DFT results

Crystal, Case, Method, Remark, Result, experiment
fcc platinum(100)/orthorhombic lanthanum indate (100) contact, -, r2SCAN+rVV10 with HSE06 band edges, this method failed a lab check: a barrier's change between two metals on one substrate, electron barrier height 1.90 eV; hole barrier height 2.45 eV, -
lithium/diamond(111), -, r2SCAN with HSE06 band edges, this method failed its lab check, electron barrier height 4.00 eV; hole barrier height 1.30 eV, -
HfSi2 on N-terminated diamond(110), -, r2SCAN with HSE06 band edges, this method failed its lab check, electron barrier height 2.79 eV; hole barrier height 2.51 eV, -
InGaAs2 with an amorphous Nb0.7Y0.3O2.2 overlayer, -, r2SCAN with hybrid band edges, a learned potential made the glass; this method failed its lab check, electron injection barrier 1.833 eV; hole injection barrier 3.016 eV, -
Im-3m Fe(110) on Im-3 IrP3(110), -, r2SCAN+rVV10 with HSE06 band edges, this method failed a lab check: a barrier's change between two metals on one substrate, electron barrier height 0.98 eV; hole barrier height -0.29 eV, -
"hexagonal chromium aluminum carbide (0001)/rhombohedral RbTmO2(10-14) contact, lattice match 2", -, r2SCAN+rVV10 with HSE06 band edges, this method failed a lab check: a barrier's change between two metals on one substrate; 4f levels left out, electron barrier height 1.45 eV; hole barrier height 3.67 eV, -
tungsten(110) in contact with lithium fluoride (001), -, r2SCAN+rVV10 with HSE06 band edges, -, electron barrier height 5.76 eV, -
cubic LiZn(111)/cubic zinc sulfide (110) contact, -, r2SCAN+rVV10 with HSE06 band edges, this method failed a lab check: a barrier's change between two metals on one substrate, electron barrier height 1.28 eV; hole barrier height 2.12 eV, -
rhodium(001) in contact with anatase-structured titanium dioxide (001), -, r2SCAN+rVV10 with HSE06 band edges, -, electron barrier height 0.65 eV, "Rh on TiO2 (rutile): Schottky barrier for electrons 0.6 eV (n-type, in air)"
I4/mcm Mo5Si3(100) on P42/mnm MgTa2O6(100), -, r2SCAN+rVV10 with HSE06 band edges, this method failed a lab check: a barrier's change between two metals on one substrate, electron barrier height 0.60 eV; hole barrier height 3.84 eV, -
ZrIr3/germanium(110), -, r2SCAN with HSE06 band edges, this method failed its lab check, electron barrier height 0.47 eV; hole barrier height 0.19 eV, -
"ditantalum silicide/silicon(111), with segregated Ir", -, r2SCAN with HSE06 band edges, this method failed its lab check, electron barrier height 0.71 eV; hole barrier height 0.41 eV, -
"ScSi on Si(110), with segregated F", -, r2SCAN with HSE06 band edges, this method failed its lab check, electron barrier height 0.41 eV; hole barrier height 0.71 eV, -
"rhombohedral bismuth(0001)/trigonal SrMg2As2(0001) contact, lattice match 2", -, r2SCAN+rVV10 with HSE06 band edges, this method failed a lab check: a barrier's change between two metals on one substrate, electron barrier height 1.20 eV; hole barrier height 0.654 eV, -
TiSi(101)/Si(001) contact with N dopant atoms on interfacial Si sites, 1.69×10¹⁴ cm⁻², r²SCAN, another sort of site lies lower; a lone dopant may differ; an idealized interface; this method failed its lab check, electron Schottky barrier height 0.51 eV; hole Schottky barrier height 0.27 eV, -
hexagonal tungsten mononitride (10-10)/monoclinic Ba3P14(011) contact, -, r2SCAN+rVV10 with HSE06 band edges, this method failed a lab check: a barrier's change between two metals on one substrate, electron barrier height 1.31 eV; hole barrier height 1.12 eV, -
tetragonal iron platinum (001)/zinc-blende zinc telluride (100) contact, -, r2SCAN+rVV10 with HSE06 band edges, this method failed a lab check: a barrier's change between two metals on one substrate, electron barrier height 1.60 eV; hole barrier height 0.432 eV, -
cubic ruthenium aluminide (110)/cubic indium arsenide (110) contact, -, r2SCAN+rVV10 with HSE06 band edges, this method failed a lab check: a barrier's change between two metals on one substrate, electron barrier height -0.524 eV; hole barrier height 0.815 eV, -
Ti5Si3 on AlGaAs2(110), -, r2SCAN with HSE06 band edges, this method failed a lab check: a barrier's change between two contacts on one III–V crystal; this method failed a lab check: a barrier's change between two nitrides or other such compounds on Si or Ge, electron barrier height 0.68 eV; hole barrier height 1.06 eV, -
platinum(001) in contact with TiO2-terminated strontium titanate (001), -, r2SCAN+rVV10 with HSE06 band edges, -, electron barrier height 0.91 eV, -
ScIr/silicon(001), -, r2SCAN with HSE06 band edges, this method failed its lab check, electron barrier height 0.18 eV; hole barrier height 0.94 eV, -
Fm-3m LaTe(100) on P63mc CdS(10-10), -, r2SCAN+rVV10 with HSE06 band edges, this method failed a lab check: a barrier's change between two metals on one substrate, electron barrier height -0.181 eV; hole barrier height 2.37 eV, -
ruthenium/gallium arsenide (001), -, r2SCAN with HSE06 band edges, this method failed a lab check: a barrier's change between two contacts on one III–V crystal; this method failed a lab check: a barrier's change between two nitrides or other such compounds on Si or Ge, electron barrier height 0.674 eV; hole barrier height 0.551 eV, "Ru on GaAs: Schottky barrier for electrons 0.87 eV (300 K, n-type, highest reported value)"
platinum silicide/Cd2SeTe(110), -, r2SCAN with HSE06 band edges, this method failed a lab check: a barrier's change between two contacts on one III–V crystal; this method failed a lab check: a barrier's change between two nitrides or other such compounds on Si or Ge, electron barrier height -0.182 eV; hole barrier height 1.28 eV, -